Q: What does r2SCAN+rVV10 give for Cs2ZrI2Br4 [No. 139]?
A: The band centre from the valence band top (filled shells, Br 4p) is -1.87 eV.

Q: What does r2SCAN+rVV10 give for RbLiPbBr4 [P21/m]?
A: The band centre from the valence band top (filled shells, Br 4p) is -1.33 eV.

Q: What does r2SCAN+rVV10 give for RbSr2SbCl8 [No. 10]?
A: The band centre from the valence band top (filled shells, Cl 3p) is -1.93 eV.

Q: What does r2SCAN+rVV10 give for antimony selenide iodide (SbSeI) [No. 62]?
A: The band centre from the valence band top (filled shells, I 5p) is -1.64 eV.

Q: What does r²SCAN give for smithite (AgAsS2)?
A: The band centre from the valence band top (filled shells, S 3p) is -3.13 eV.

Q: What does r2SCAN+rVV10 give for Rb2KAlAs2 [No. 72]?
A: The band centre from the valence band top (filled shells, As 4s) is -9.64 eV, the electrons per atom (filled shells, As 4p) is 4.4 and the band centre from the valence band top (filled shells, As 4p) is -1.40 eV.

Task: estimate the r2SCAN+rVV10 result for PuSe2I2 [P-1].
Answer: band centre from the valence band top (filled shells, I 5p) -1.85 eV